We ran r²SCAN on orthorhombic Cs5PtAu2 in #55 and found that its heat of formation is -0.21 eV per atom.
When trigonal Ac3ZnFe2O9 in #164 is calculated with r²SCAN+U, the heat of formation is -2.75 eV per atom.
We ran r²SCAN+U on monoclinic YbNi2F8 in #5 and found that its heat of formation is -2.72 eV per atom.
We ran vdW-DF3-opt1 on trigonal Rh2Mg2Sn in #164 and found that its heat of formation is -0.45 eV per atom.
When tetragonal BaSr2Hf3O9 in #123 is calculated with GGA-PBEsol, the heat of formation is -3.40 eV per atom.
When hexagonal Ni6Si2B in #189 is calculated with r²SCAN, the heat of formation is -0.47 eV per atom.
We ran r²SCAN+U on rhombohedral KRu3Mo2O14 in #166 and found that its heat of formation is -1.50 eV per atom.
When monoclinic C5H3BrO2 in #14 is calculated with r²SCAN+rVV10, the heat of formation is -0.24 eV per atom.
When hexagonal Sr2AuGa3 in #187 is calculated with r²SCAN, the heat of formation is -0.64 eV per atom.
When Rb4Cu3PuCl12 in Fmmm is calculated with r²SCAN+U+rVV10, the heat of formation is -1.68 eV per atom.
When a sheet of Mn2Ga2Se5 in P-3m1 (1 layer) is calculated with HSE06 (remark: not the ground state; doubtful: it includes the strain energy of another functional's geometry), the heat of formation is -0.84 eV per atom.
We ran r²SCAN on monoclinic Ti2Ni4Ga3 in #12 and found that its heat of formation is -0.47 eV per atom.
When trigonal La2STeH2 in #164 is calculated with HSE06, the heat of formation is -1.62 eV per atom.
We ran rVV10 on trigonal HfTaSTe3 in #156 and found that its heat of formation is -0.65 eV per atom.
We ran r²SCAN on rhombohedral YSc2Pd4Al in #166 and found that its heat of formation is -0.90 eV per atom.
When Na4In4As3P in P1 is calculated with r²SCAN+SOC (remark: doubtful: it includes the strain energy of another functional's geometry), the heat of formation is -0.49 eV per atom.
When BaCuGe in P63/mmc is calculated with r²SCAN, the heat of formation is -0.41 eV per atom.
When orthorhombic Y6Co2Ag in #71 is calculated with r²SCAN, the heat of formation is -0.10 eV per atom.
We ran r²SCAN+rVV10 on monoclinic As2Te2Se in #14 and found that its heat of formation is -0.02 eV per atom.
When monoclinic K2Tl3NpO6 in #12 is calculated with r²SCAN, the heat of formation is -1.82 eV per atom.
We ran r²SCAN on tetragonal Na2HgSiSe4 in #121 and found that its heat of formation is -0.79 eV per atom.
When Mg3Ir in P63cm is calculated with r²SCAN, the heat of formation is -0.35 eV per atom.
We ran r²SCAN+rVV10 on BaIn2P2 in P21/c and found that its heat of formation is -0.74 eV per atom.
When tetragonal SrBaSi in #131 is calculated with GGA-PBEsol, the heat of formation is -0.31 eV per atom.